crystal  space group  functional  result
ordered Ba2Se0.5S2.5  Cm  DFT (r2SCAN)  conventional cell volume (20 atoms) 605.7 Å³
Zn4SiGe3O12  Cm  rigid-ion Morse (force field)  cell volume V 537.3 Å³; number of formula units Z 2; volume per atom 13.43 Å³
Na23AuSi12O36  P1  hybrid DFT (HSE06)  cell volume (Z = 1) 942.5 Å³
Ba3RaTe4  Pm-3m  hybrid DFT (HSE06)  unit-cell volume 357.5 Å³; number of formula units Z 1
Y4In3GaO12 (yttrium indium gallium oxide)  P-1  DFT (r2SCAN)  conventional cell volume (20 atoms) 250.1 Å³; volume per atom 12.51 Å³
Rh2Si2Se  P2/m  r²SCAN+rVV10  unit-cell volume (40 atoms) 665.6 Å³
Cu2ZnCdGa2S6  P1  PET-OMat-S (machine-learned potential)  conventional cell volume 244.2 Å³; number of formula units Z 1; volume per atom 20.35 Å³
RbMnZnH6 (rubidium manganese zinc hydride)  P-6m2  DFT (r2SCAN)  volume of the unit cell 104.1 Å³; number of atoms in the cell 9; volume per atom 11.57 Å³
BeZnSeTe  P3m1  MACE-MPA-0 (machine-learned potential)  volume of the unit cell 93.25 Å³; number of atoms in the cell 4
CrSi2  I4/mmm  DFT (PBE)  volume of the unit cell 71.52 Å³; number of atoms in the cell 6
Zr4Pd2BiSb5 (zirconium palladium bismuth antimonide)  I-42m  DFT (r2SCAN)  cell volume 549.0 Å³; number of formula units Z 2; volume per atom 22.88 Å³
intermetallic BaCuGa  P213  rev-vdW-DF2  unit cell volume (12 atoms) 307.3 Å³; volume per atom 25.61 Å³